Calculations on Na₁₀O₃Cl₄ (No. 139) with r2SCAN shifted to the HSE06 gap yield a n_∞ of 1.59, a high-frequency dielectric constant of 2.54, an optical constant n at 589 nm of 1.63, a birefringence in the long-wavelength limit of 0.001, a birefringence value (Δn) at λ = 589 nm of 0.000 and a ν_d of 24.

Calculations on BaLaCu₁₀ (No. 47) with r2SCAN yield a zz component of the Ba electric-field-gradient tensor in its principal axis system of 16.1 ×10²¹ V/m², a Ba quadrupolar asymmetry parameter η_Q of 0.09, an unsigned quadrupole coupling constant (QCC) of Ba of 91.8 MHz, a frequency of the uppermost Ba NQR line of 46.0 MHz, a zz component of the La electric-field-gradient tensor in its principal axis system of 12.9 ×10²¹ V/m² and a La quadrupolar asymmetry parameter η_Q of 0.08.

Calculations on Lu₂MoO₆ (No. 121) with r2SCAN+rVV10 yield a mean atomic volume of 13.3 Å^3/atom.

With MACE-MPA-0 (machine-learned potential), we obtain for Zn₂GaGe (No. 51) (remark: doubtful: it relaxed to a cell whose proportions differ from the given one's by over 8%) a formation energy from the elements of 0.07 eV per atom.